Computed values

[r2SCAN] WFeB [Pnma]: nearest neighbours (Fe–B) = 2.14 Å, nearest neighbours (W–B) = 2.33 Å
[r2SCAN with HSE06 band edges] HP2-SiS2, point defect S_{Si}, site 4e at 0.2 0.13 0.66: transition level above valence band (-1/-2) = 2.69 eV, transition level below conduction band (-1/-2) = 1.17 eV
[r2SCAN shifted to the HSE06 gap] NH4Sb4F13 [I-4]: refractive index at 589 nm (across c) = 1.65, refractive index at 589 nm (along c) = 1.68
[r2SCAN] Sc3V2Si3 [P6_3/mcm]: shear modulus = 88.7 GPa, Young's modulus = 206 GPa, Poisson ratio = 0.16, density = 4.00 g/cm³, hydrostatic bulk modulus = 99.4 GPa, universal anisotropy index = 0.15
[r2SCAN with spin–orbit coupling] Sc6Co5Ni [Cmmm]: orbital moments (spins along a, Ni) = 0.028 μB
[r2SCAN] TlSc4N3 [P6_3/mmc], (10-12) surface plane: work function = 3.0 eV
[r2SCAN+U] SrVO3 [P2_1/m]: bulk modulus = 85 GPa
[r2SCAN+rVV10] K4PaNp3S8 [R-3m]: formation energy = -1.9 eV/atom